Simulation summary

Formula, Space group, Method, Result
Ti-Rh-Al compound TiRh2Al, I4/mmm, GGA-PBEsol, mean density of states in a window of roughly ±0.2 eV centred on EF 0.350 states/eV per atom; Fermi-surface average of vF 5.148 10⁵ m/s; G_VRH 98.09 GPa; Hill Young's modulus EH 255.6 GPa; elastic constant C11 315.8 GPa; elastic constant C12 160.1 GPa
BaPtSnGe2, I4mm, LDA, mean density of states in a window of roughly ±0.2 eV centred on EF 0.380 states/eV per atom